Q: What does HISS give for Sc3RuGa2Al2Zn in Amm2?
A: The cell volume V is 314.9 Å³, the number of atoms in the cell is 18 and the volume per atom is 17.49 Å³.

Task: estimate the DFT-PBEsol result for zirconium hafnium sulfide (ZrHf2S) in Cmcm.
Answer: cell volume V 294.8 Å³ and number of formula units Z 4

Q: What does r2SCAN+rVV10 give for cesium lithium chloride (CsLiCl2) in I-4m2?
A: The cell volume V (8 atoms) is 216.2 Å³.

Q: What does DFT-PBE give for ZrSiGe2 in P3m1?
A: The cell volume V is 301.4 Å³, the number of atoms in the cell is 12 and the volume per atom is 25.12 Å³.

Q: What does r2SCAN+rVV10 give for rubidium beryllium antimonide (RbBe2Sb2) in I4/mmm?
A: The cell volume V (10 atoms) is 245.0 Å³ and the volume per atom is 24.50 Å³.

Q: What does DFT-HSE06 give for the Ba-Ag-Sn compound BaAg2Sn3 in P6/mmm?
A: The cell volume V (6 atoms) is 162.4 Å³.

Task: estimate the DFT-r2SCAN result for HfZr2MoC2N2 in Cm.
Answer: cell volume V (Z = 2) 197.8 Å³

Task: estimate the r2SCAN+rVV10 result for nickel telluride (Ni3Te2) in P21/m.
Answer: cell volume V 169.8 Å³ and number of formula units Z 2

Q: What does r2SCAN+rVV10 give for bismuth scandium sulfide (BiScS3) in R3c?
A: The cell volume V (hexagonal axes, Z = 6) is 709.8 Å³.

Task: estimate the AM05 result for bismuth tungsten oxide (Bi6WO12) in R-3.
Answer: cell volume V (hexagonal axes) 859.6 Å³ and number of atoms in the cell 57

Task: estimate the DFT-PBEsol result for cesium copper chloride (CsCuCl3) in P63/mmc.
Answer: cell volume V 254.6 Å³, number of formula units Z 2 and volume per atom 25.46 Å³

Q: What does DFT-r2SCAN give for SrLaAlTiO6 in I-4?
A: The cell volume V is 227.4 Å³ and the number of atoms in the cell is 20.

Q: What does GFN1-xTB (tight binding) give for BC8 Si?
A: The cell volume V (16 atoms) is 322.8 Å³.

Task: estimate the DFT-r2SCAN result for the Ti-W-Au compound Ti4WAu3 in P4/mmm.
Answer: cell volume V 134.8 Å³, number of atoms in the cell 8 and volume per atom 16.85 Å³

Q: What does DFT-r2SCAN give for the Li-Rh-Zn compound LiRh2Zn in Fm-3m?
A: The cell volume V is 205.3 Å³, the number of formula units Z is 4 and the volume per atom is 12.83 Å³.

Task: estimate the PET-MAD-S 1.6 (machine-learned potential) result for strontium molybdenum selenide (SrMoSe3) in Pm-3m.
Answer: cell volume V (Z = 1) 123.8 Å³